{"compound": "ordered Ga0.25Al0.75N", "space_group": "R3m, #160", "system": "-1% (0001) biaxial strain", "method": "DFT (PBEsol)", "energy relative to the unstrained cell [meV/atom]": 3.337, "mean in-plane stress, positive in tension [GPa]": -4.967}
{"compound": "Tl2Te3", "space_group": "C2/c", "method": "r2SCAN and r2SCAN+rVV10", "electronic permittivity": 17.7, "ionic permittivity": 47.8, "refractive index": 4.21, "birefringence": 0.677, "reflectance below the gap": 0.380, "electronic polarisability [Å³ per formula unit]": 33.8}
{"compound": "RuNdGe", "space_group": "P4/nmm, #129", "method": "DFT (r2SCAN)", "electrons per atom (filled shells, Ge 4p)": 2.8, "band centre from the Fermi level (filled shells, Ge 4p) [eV]": -3.03}
{"compound": "KNa2LiFe2Ti2Si8O24", "space_group": "Cc", "method": "r2SCAN+U", "distance to the next valence band of its spin [eV]": 0.00, "distance to the valence top of the other spin [eV]": 1.29}
{"compound": "Ga3Sr3SbSi2O14", "space_group": "P321, #150", "system": "neutral Si-site vacancy (VSi), μ_Si at the Si-rich limit", "method": "DFT (r2SCAN)", "change of net moment [μB]": 0.0}
{"compound": "SnBeAsP", "space_group": "I212121, #24", "method": "hybrid DFT (HSE06)", "theoretical least direct gap [eV]": 1.55, "theoretical band gap with spin-orbit coupling [eV]": 1.33, "theoretical least direct gap with spin-orbit coupling [eV]": 1.50}
{"compound": "Co8Fe(100) surface", "space_group": "I4/mmm, #139", "system": "thickness t = 3.7 Å", "method": "DFT (r2SCAN)", "net magnetic moment [μB per atom]": 2.01}
{"compound": "Ga3O7P", "space_group": "R3m, #160", "system": "electrons in the conduction band", "method": "r2SCAN + SOC", "Seebeck coefficient at 900 K (doping 1e+18 per cm³) [μV/K]": -505, "Seebeck coefficient at 900 K (doping 1e+19 per cm³) [μV/K]": -309, "Seebeck coefficient at 900 K (doping 1e+20 per cm³) [μV/K]": -133}
{"compound": "Ge/Hg0.0625Mg0.9375S0.5625Se0.4375 on a (110) Ge substrate", "method": "HSE06 + SOC", "remark": "this method failed a lab check: barrier for electrons", "electron barrier from the first layer into the second [eV]": 0.220}
{"compound": "Zn2IrTi", "space_group": "P21/m, #11", "method": "DFT (r2SCAN)", "mean interband ε2 from 800 to 2500 nm": 31}
{"compound": "NiLaO6Br", "space_group": "P312, #149", "system": "↑↑↓ spin order", "method": "revPBE0", "net magnetic moment [μB per atom]": 0.07}
{"compound": "In3Ga3Al2P8", "space_group": "Pm", "system": "Hg substituting for Ga (site 1 of 3), 1 in 6", "method": "DFT (r2SCAN)", "lattice constant a [Å]": 6.949, "lattice constant b [Å]": 3.988, "lattice constant c [Å]": 13.26, "mean distance from the doped site to its 4 nearest neighbours [Å]": 2.513, "change in volume per atom [%]": 1.198}
{"compound": "SnP", "space_group": "Cm, #8", "method": "vdW-DF3-opt1", "volume [Å³ per atom]": 25.9}
{"compound": "Ce2Tc2Ge2C", "space_group": "C2/m", "method": "DFT (r2SCAN)", "nearest neighbours (Tc–C) [Å]": 1.92, "nearest neighbours (Tc–Ge) [Å]": 2.50, "nearest neighbours (Ce–C) [Å]": 2.73}
{"compound": "C6H10N8O12Sr", "space_group": "C2/c, #15", "method": "r2SCAN+rVV10", "mean Bader charge (Sr) [e]": 1.72, "mean Bader charge (C) [e]": 0.97, "mean Bader charge (O) [e]": -0.75, "mean Bader charge (N) [e]": -0.48, "mean Bader charge (H) [e]": 0.53}
{"compound": "InWO2", "space_group": "C2/m", "method": "r2SCAN+U", "states at the Fermi level [per eV per atom]": 0.18}
{"compound": "Fe3Sb4O6F6", "space_group": "R3m, #160", "method": "r2SCAN+U", "mean Bader basin volume (Fe) [Å³]": 9.2, "mean Bader basin volume (Sb) [Å³]": 21.0, "mean Bader basin volume (O) [Å³]": 14.3, "mean Bader basin volume (F) [Å³]": 14.5}
{"compound": "Pb3O4(100) (Pbam)/BAs(110) (F-43m) interface", "method": "r2SCAN+rVV10 with HSE06 band edges", "valence offset (film less substrate) [eV]": -1.41, "conduction offset (film less substrate) [eV]": -1.42}
{"compound": "BiAl2As(101) surface", "space_group": "I-42d, #122", "system": "terminated by half a layer of Bi, with Al beneath, from the bulk band edges", "method": "hybrid DFT (HSE06)", "surface ionization energy [eV]": 4.88}
{"compound": "GaZnBa", "space_group": "P-6m2, #187", "method": "DFT (r2SCAN)", "remark": "the magnetic order is undecided", "largest atomic moment [μB]": 0.05, "magnetisation [T]": 0.03, "size of the spin polarisation at Fermi level [%]": 43}
{"compound": "Zn3HgCd2S6", "space_group": "P3m1, #156", "method": "vdW-DF-C09", "hole mass (harmonic mean over directions) [m_e]": 0.395}
{"compound": "Ga4PAs2Sb", "space_group": "Amm2", "system": "neutral Sb vacancy, 32-atom cell", "method": "DFT (PBEsol)", "remark": "doubtful: the moment doesn't fit the electron count, so bands are partly filled on this k-mesh", "theoretical gap between filled and empty levels [eV]": 0.000}
{"compound": "SrAu2Te2", "space_group": "I4/mmm", "method": "DFT (LDA)", "formation energy [eV per atom]": -0.50}
{"compound": "Bi3GaBa2", "space_group": "Pmm2, #25", "method": "r2SCAN+rVV10", "mean Bader charge (Ba) [e]": 1.29, "mean Bader charge (Ga) [e]": -0.34, "mean Bader charge (Bi) [e]": -0.75}
{"compound": "TaCu3Se3S", "space_group": "R3m, #160", "system": "temperature: 300 K", "method": "DFT (r2SCAN)", "cubic forces at classical thermal displacements percent of harmonic": 18, "four phonon percent of heat carrying phonons scattering": 10, "tunnelling percent of conductivity": 1}
{"compound": "AgRuO4(010) surface", "space_group": "P-1, #2", "system": "thickness t = 14.4 Å", "method": "r2SCAN+D3(BJ)-ATM", "density of states within about 0.2 eV of the Fermi level [states/eV per atom]": 0.367}
{"compound": "PdPtZn10", "space_group": "C2/m", "method": "rev-vdW-DF2", "remark": "doubtful: it includes the strain energy of another functional's geometry", "formation energy [eV per atom]": -0.21}
{"compound": "calcite-type InBO3", "space_group": "R-3c, #167", "method": "r2SCAN+rVV10, averaged at 300 K", "mean hole mass [mₑ]": 1.73}
{"compound": "Rh5NiY6", "space_group": "Cmmm, #65", "method": "DFT (r2SCAN)", "volume [Å³ per atom]": 19.8}
{"compound": "W2Se3S", "space_group": "P-6m2", "method": "r2SCAN+rVV10", "thermal expansion at 300 K (a) [ppm/K]": 6.3, "thermal expansion at 300 K (b) [ppm/K]": 6.3, "thermal expansion at 300 K (c) [ppm/K]": 9.7}
{"compound": "CdPt2In", "space_group": "Pmm2", "method": "hybrid DFT (HSE06)", "formation energy [eV per atom]": -0.53}
{"compound": "AgBTeS", "space_group": "Cc, #9", "method": "DFT (r2SCAN)", "density [g/cm³]": 5.84, "energy above competing phases [meV/atom]": 215, "cohesive energy [eV/atom]": 3.63}